With derived from AMSET without the carriers' screening of phonons (r²SCAN's bands fitted to HSE06's, with spin-orbit coupling), and from the phonons' Boltzmann equation (r²SCAN), we obtain for wurtzite-stannite copper cadmium germanium sulfide [Pmn2_1, no. 31] a peak figure of merit with electrons at 600 K for the lattice scaled from 300 K of 0.16.

Calculations on Os1 Sb1 Te1 [P2_1/c, no. 14] with derived from AMSET without the carriers' screening of phonons (r²SCAN's bands fitted to HSE06's, with spin-orbit coupling), and from the phonons' Boltzmann equation (r²SCAN+rVV10) yield a peak figure of merit with electrons at 600 K for the lattice scaled from 300 K of 0.085.